1. MnHfTaO6 in P42nm: r²SCAN+U shifted to the HSE06 gap long-wavelength limit of the optical refractive index n_∞ 2.15, ε_inf 4.61, RI at 589 nm 2.22, Δn(λ → ∞) 0.189, 589 nm birefringence 0.206, Abbe value 18
2. alpha-manganese(II) sulfate: r²SCAN+U shifted to the HSE06 gap long-wavelength limit of the optical refractive index n_∞ 1.67, ε_inf 2.78, RI at 589 nm 1.68, Δn(λ → ∞) 0.022, 589 nm birefringence 0.023, Abbe value 67
3. LiSr3SbO6 in R-3c: r²SCAN shifted to the HSE06 gap long-wavelength limit of the optical refractive index n_∞ 1.81, ε_inf 3.29, RI at 589 nm 1.84, Δn(λ → ∞) 0.001, 589 nm birefringence 0.001, Abbe value 47
4. Rb3Dy3ZrS8 in R-3m: r²SCAN+rVV10 shifted to the HSE06 gap long-wavelength limit of the optical refractive index n_∞ 2.21, ε_inf 4.88, RI at 589 nm 2.34, Δn(λ → ∞) 0.144, 589 nm birefringence 0.194, E_onset (direct absorption, α = 1/μm) 3.01 eV
5. ordered Cs0.5Li0.5Br in P4/nmm: r²SCAN+rVV10 shifted to the HSE06 gap long-wavelength limit of the optical refractive index n_∞ 1.71, ε_inf 2.91, RI at 589 nm 1.73, Δn(λ → ∞) 0.010, 589 nm birefringence 0.011, Abbe value 39
6. CaCuScTe3 in Pnma: r²SCAN+rVV10 shifted to the HSE06 gap long-wavelength limit of the optical refractive index n_∞ 3.06, ε_inf 9.39, RI at 589 nm 3.89, Δn(λ → ∞) 0.186, 589 nm birefringence 0.735, E_onset (direct absorption, α = 1/μm) 1.42 eV
7. C12H16Cl4N2O6Pd in P-1: r²SCAN+rVV10 shifted to the HSE06 gap long-wavelength limit of the optical refractive index n_∞ 1.79, ε_inf 3.19, RI at 589 nm 1.84, Δn(λ → ∞) 0.313, 589 nm birefringence 0.344, Abbe value 16
8. Tl2VSe2F in P21/m: r²SCAN shifted to the HSE06 gap long-wavelength limit of the optical refractive index n_∞ 3.07, ε_inf 9.41, RI at 589 nm 2.69, Δn(λ → ∞) 0.338, 589 nm birefringence 0.446, E_onset (direct absorption, α = 1/μm) 1.35 eV
9. SrCr(PO4)2 in P-1: r²SCAN+U shifted to the HSE06 gap long-wavelength limit of the optical refractive index n_∞ 1.94, ε_inf 3.75, RI at 589 nm 2.07, Δn(λ → ∞) 0.271, 589 nm birefringence 0.492, E_onset (direct absorption, α = 1/μm) 1.83 eV
10. C18H12 in P21/c: r²SCAN+rVV10 shifted to the HSE06 gap long-wavelength limit of the optical refractive index n_∞ 2.10, ε_inf 4.42, RI at 589 nm 2.61, Δn(λ → ∞) 0.946, 589 nm birefringence 1.919, E_onset (direct absorption, α = 1/μm) 2.35 eV
11. Rb4CdV5O15Cl in P4: r²SCAN shifted to the HSE06 gap long-wavelength limit of the optical refractive index n_∞ 1.86, ε_inf 3.47, RI at 589 nm 1.92, Δn(λ → ∞) 0.015, 589 nm birefringence 0.003, Abbe value 20
12. C8H6O5Zn in Pca21: r²SCAN+rVV10 shifted to the HSE06 gap long-wavelength limit of the optical refractive index n_∞ 1.73, ε_inf 3.00, RI at 589 nm 1.78, Δn(λ → ∞) 0.259, 589 nm birefringence 0.299, Abbe value 22
13. α-AgSO4 in C2/c: r²SCAN shifted to the HSE06 gap long-wavelength limit of the optical refractive index n_∞ 2.46, ε_inf 6.07, Δn(λ → ∞) 1.118, 589 nm birefringence 6.498, E_onset (direct absorption, α = 1/μm) 1.97 eV
14. K2SrOsO5 in Immm: r²SCAN shifted to the HSE06 gap long-wavelength limit of the optical refractive index n_∞ 2.29, ε_inf 5.25, RI at 589 nm 2.92, Δn(λ → ∞) 0.398, 589 nm birefringence 1.610, E_onset (direct absorption, α = 1/μm) 1.55 eV
15. KPaVO4 in Imma: r²SCAN+U shifted to the HSE06 gap long-wavelength limit of the optical refractive index n_∞ 1.96, ε_inf 3.86, RI at 589 nm 2.05, Δn(λ → ∞) 0.142, 589 nm birefringence 0.171, E_onset (direct absorption, α = 1/μm) 2.73 eV
16. Ba4BiAsO in Cmcm: r²SCAN+rVV10 shifted to the HSE06 gap long-wavelength limit of the optical refractive index n_∞ 2.87, ε_inf 8.23, RI at 589 nm 3.51, Δn(λ → ∞) 0.073, 589 nm birefringence 0.383, E_onset (direct absorption, α = 1/μm) 1.18 eV
17. Ba7Ge(BO3)6 in R-3: r²SCAN shifted to the HSE06 gap long-wavelength limit of the optical refractive index n_∞ 1.74, ε_inf 3.03, RI at 589 nm 1.76, Δn(λ → ∞) 0.003, 589 nm birefringence 0.003, Abbe value 58
18. CeS3 in Cmcm: r²SCAN+rVV10 shifted to the HSE06 gap long-wavelength limit of the optical refractive index n_∞ 2.80, ε_inf 7.84, RI at 589 nm 3.26, Δn(λ → ∞) 0.191, 589 nm birefringence 1.074, E_onset (direct absorption, α = 1/μm) 1.58 eV
19. BiSbO3 in R-3: r²SCAN+rVV10 shifted to the HSE06 gap long-wavelength limit of the optical refractive index n_∞ 2.43, ε_inf 5.89, RI at 589 nm 2.55, Δn(λ → ∞) 0.026, 589 nm birefringence 0.045, Abbe value 15
20. CeU2O7 in C2/m: r²SCAN+U shifted to the HSE06 gap long-wavelength limit of the optical refractive index n_∞ 2.41, ε_inf 5.80, RI at 589 nm 2.96, Δn(λ → ∞) 0.202, 589 nm birefringence 0.664, E_onset (direct absorption, α = 1/μm) 2.03 eV
21. Cs3Nd2TbTe6 in C2/m: r²SCAN+rVV10 shifted to the HSE06 gap long-wavelength limit of the optical refractive index n_∞ 2.48, ε_inf 6.14, RI at 589 nm 2.80, Δn(λ → ∞) 0.128, 589 nm birefringence 0.250, E_onset (direct absorption, α = 1/μm) 2.64 eV
22. KInS2 in R-3m: r²SCAN shifted to the HSE06 gap long-wavelength limit of the optical refractive index n_∞ 2.28, ε_inf 5.20, RI at 589 nm 2.40, Δn(λ → ∞) 0.103, 589 nm birefringence 0.129, Abbe value 14
23. ordered RbTe0.5S0.5 in Pnma: r²SCAN+rVV10 shifted to the HSE06 gap long-wavelength limit of the optical refractive index n_∞ 2.16, ε_inf 4.67, RI at 589 nm 2.34, Δn(λ → ∞) 0.493, 589 nm birefringence 0.704, E_onset (direct absorption, α = 1/μm) 2.99 eV
24. LiSm2OsO6 in P21/c: r²SCAN shifted to the HSE06 gap long-wavelength limit of the optical refractive index n_∞ 2.20, ε_inf 4.86, RI at 589 nm 2.32, Δn(λ → ∞) 0.094, 589 nm birefringence 0.148, E_onset (direct absorption, α = 1/μm) 2.69 eV